calcium metasilicate-walstromite; r2SCAN, without spin-orbit coupling, over all directions; average electron effective mass: 0.51 m_0
amorphous Hf78Mg22 oxide; r²SCAN (remark: a learned potential made the glass); total dielectric constant (electronic + ionic): 17.479
RhPd9Pt2 (P4/mmm, tetragonal); r²SCAN; bandgap calculated with spin–orbit coupling (SOC): 0.00 eV
CuGa3As2Se2 (P-4m2, tetragonal), Ga-site Mg, site 2f at 0.5 0.5 0.25; HSE06; ε(0/-) − E_v: 0.05 eV; E_c − ε(0/-): 0.92 eV
RbNa2GaO3 (Cmcm); r2SCAN shifted to the HSE06 gap; n_a(589 nm): 1.72; real part of the refractive index for E ∥ b at 589 nm: 1.70; n_c(589 nm): 1.71
Ga2GeO4(100) slab (Ama2, orthorhombic), terminated by half a layer of GeO over O, from the bulk band edges; r²SCAN; surface ionization energy: 7.09 eV
CaCu3Fe2Sb2O12 (Pn-3, cubic); r2SCAN+U; electron DOS mass m_de: 20 m_0; effective conduction band density of states (300 K): 2.3e+21 cm^-3; energy separation to the next conduction band of the same spin: 0.00 eV; ΔE from CBM to opposite-spin CBM: 0.06 eV; m_h*: 4.1 m_0; m*_DOS,h: 3.6 m_0
ordered Al2Hf0.5Zr0.5N2 (P2/m, monoclinic); BEEF-vdW; density of states N(E) averaged over approximately E_F ± 0.4 eV: 0.299 states/eV per atom; G_Hill: 110.6 GPa; E_VRH: 272.4 GPa; ν_H: 0.232; longitudinal sound velocity v_l (polycrystalline): 7.167 km s⁻¹; S-wave velocity of the polycrystalline material: 4.235 km s⁻¹